| Crystal | Space group | System | Functional | Remark | Result |
|---|---|---|---|---|---|
| Cu$_2$B$_2$S$_3$Se | No. 5 | Pd$_{\mathrm{Cu}}$ defect, 1 in every 8 substituted | PBEsol+SOC | doubtful | net magnetic moment of the simulation cell (spin only) 0.394 μ_B; largest local spin magnetic moment μ$_{spin}$ 0.132 μ_B; maximum absolute site-resolved orbital moment m$_{orb}$ 0.017 μ_B |
| HgZn3S3Te | Cm | neutral Hg vacancy, 32-atom cell | r2SCAN+D3(BJ) | doubtful: the moment doesn't fit the electron count, so bands are partly filled on this k-mesh | net magnetic moment of the simulation cell (spin only) 0.667 μ_B; largest local spin magnetic moment μ$_{spin}$ 0.119 μ_B |
| lithium copper rhodium oxide (Li$_2$CuRhO$_4$) | No. 10 | V$_{\mathrm{Li}}$ (q = 0) defect (6-fold site), 32-atom simulation cell | r2SCAN+D3(BJ) | - | net magnetic moment of the simulation cell (spin only) 1 μ_B; largest local spin magnetic moment μ$_{spin}$ 0.506 μ_B |
| NaAlSe2 | C2/c | Sb substituting for Se, 1 in 16 | DFT-PBEsol | - | net magnetic moment of the simulation cell (spin only) 0.999 μ_B; largest local spin magnetic moment μ$_{spin}$ 0.255 μ_B |
| K2AuSb | Cmcm | neutral K interstitial, 32-atom cell | N12 | doubtful | net magnetic moment of the simulation cell (spin only) 0.000 μ_B; largest local spin magnetic moment μ$_{spin}$ 0.000 μ_B |
| stannite CdCu$_2$SiTe$_4$ | - | Hf$_{\mathrm{Cd}}$ defect, 1 in every 4 substituted | DFT-PBEsol | doubtful | net magnetic moment of the simulation cell (spin only) 0.206 μ_B; largest local spin magnetic moment μ$_{spin}$ 0.076 μ_B |
| Nb$_4$Mn$_5$Al intermetallic | No. 123 | V$_{\mathrm{Mn}}$ (q = 0) defect (next to 6 Mn and 8 Nb), 40-atom simulation cell | DFT-PBEsol | doubtful | net magnetic moment of the simulation cell (spin only) 5.058 μ_B |
| wolframite-type InVO4 | P2/c | W substituting for V, 1 in 4 | WC | - | net magnetic moment of the simulation cell (spin only) 1.001 μ_B; largest local spin magnetic moment μ$_{spin}$ 0.360 μ_B |